Calculated properties

Task: estimate the r2SCAN result for RhTc (space group P-6m2, no. 187).
Answer: volume of the conventional unit cell 27.70 Å³ and number of atoms in the cell 2

Task: estimate the PET-OMat-S (machine-learned potential) result for PbAu2GeSe4 (space group I-4, no. 82).
Answer: cell volume V 465.6 Å³ and number of formula units Z 2

Task: estimate the r2SCAN result for BiF3 (space group Cmcm, no. 63).
Answer: volume of the unit cell 217.7 Å³ and number of formula units Z 4

Q: What does r2SCAN give for NaLaGe2Se4 (space group Cm)?
A: The unit-cell volume (16 atoms) is 427.4 Å³.

Q: What does r2SCAN give for CoFeO4H2 (space group Pm, no. 6)?
A: The unit cell volume (Z = 1) is 61.28 Å³.

Q: What does MACE-MPA-0 (machine-learned potential) give for PdFeAs (space group P-62m, no. 189) (remark: not the ground state)?
A: The unit cell volume (9 atoms) is 130.4 Å³.

Task: estimate the r2SCAN result for Y3BiO7 (space group Cmcm).
Answer: cell volume V (44 atoms) 608.1 Å³

Q: What does r2SCAN give for MoGa2O5 (space group P21/c, no. 14)?
A: The unit cell volume is 322.9 Å³, the number of formula units Z is 4 and the volume per atom is 10.09 Å³.

Q: What does r2SCAN+U+rVV10 give for Ca2MnO5H3 (space group P-1, no. 2)?
A: The unit cell volume (22 atoms) is 241.1 Å³.

Q: What does r2SCAN give for CaCu2O3 (space group Pmmn)?
A: The unit cell volume is 146.5 Å³ and the number of atoms in the cell is 12.

Q: What does r2SCAN+U give for CsCoSe2O8 (space group P-3, no. 147)?
A: The unit cell volume is 197.0 Å³ and the number of atoms in the cell is 12.

Task: estimate the MACE-MPA-0 (machine-learned potential) result for K2ClBr (space group P4/mmm, no. 123).
Answer: cell volume V 121.6 Å³ and number of formula units Z 1

Q: What does PET-OMat-S (machine-learned potential) give for Pb3WS6 (space group Fm-3m)?
A: The volume of the unit cell (Z = 4) is 1047 Å³.

Q: What does PBE+D3(BJ) give for AlB2As3 (space group P-6m2)?
A: The unit-cell volume (12 atoms) is 210.5 Å³.

Q: What does HSE06 give for KPO3 (space group R3m, no. 160)?
A: The cell volume V (hexagonal axes, 15 atoms) is 273.3 Å³.

Task: estimate the MACE-MPA-0+D3(BJ) (machine-learned potential) result for BiSbTe3 (space group R3m, no. 160).
Answer: unit cell volume (hexagonal axes, Z = 3) 490.9 Å³

Task: estimate the HSE06 result for WLuB4 (space group Pbam, no. 55).
Answer: cell volume 245.8 Å³ and number of formula units Z 4

Task: estimate the r2SCAN+rVV10 result for TlLaP2S6 (space group P21/c).
Answer: conventional cell volume (40 atoms) 962.0 Å³

Task: estimate the PET-MAD-S 1.6 (machine-learned potential) result for AgPt2Pd2La (space group Imm2, no. 44).
Answer: cell volume V (12 atoms) 223.4 Å³

Q: What does r2SCAN+D3(BJ) give for InGaO3 (space group Cm, no. 8)?
A: The cell volume V (20 atoms) is 238.3 Å³.

Task: estimate the r2SCAN result for AgMg3Se4 (space group Pm-3m).
Answer: unit cell volume 164.2 Å³ and number of atoms in the cell 8

Q: What does r2SCAN give for Sc3Li2NaF12 (space group P3, no. 143)?
A: The unit cell volume (Z = 1) is 177.7 Å³.

Task: estimate the r2SCAN result for Hf2AgNa3Se6 (space group C2/m, no. 12).
Answer: unit cell volume 561.4 Å³ and number of atoms in the cell 24

Task: estimate the SevenNet-l3i5 (machine-learned potential) result for Hf2CN (space group P4/mmm, no. 123).
Answer: cell volume V 48.36 Å³ and number of formula units Z 1

Task: estimate the r2SCAN+rVV10 result for Re3CsSe4Br2 (space group P21/c, no. 14).
Answer: conventional cell volume (Z = 4) 1100 Å³

Q: What does CHGNet 0.3.0 (machine-learned potential) give for Hf3SnO8 (space group P-43m)?
A: The volume of the unit cell (Z = 1) is 135.2 Å³.

Q: What does r2SCAN give for SbAuS3 (space group C2/c)?
A: The conventional cell volume is 460.6 Å³ and the number of atoms in the cell is 20.

Task: estimate the PBEsol result for Y2Lu3Mg (space group P4/mmm, no. 123).
Answer: volume of the unit cell (6 atoms) 167.1 Å³ and volume per atom 27.85 Å³

Task: estimate the PBEsol result for Mg3Bi2 (space group Pn-3m).
Answer: unit-cell volume (Z = 2) 308.8 Å³

Q: What does r2SCAN give for Ti6MgCa5O18 (space group Pmc21, no. 26)?
A: The unit cell volume is 658.2 Å³ and the number of formula units Z is 2.

Q: What does r2SCAN+rVV10 give for Ba3AsP (space group P21/c)?
A: The volume of the conventional unit cell (20 atoms) is 742.4 Å³.

Q: What does vdW-DF3-opt2 give for AuAsO4 (space group I-4, no. 82)?
A: The cell volume is 164.9 Å³ and the number of atoms in the cell is 12.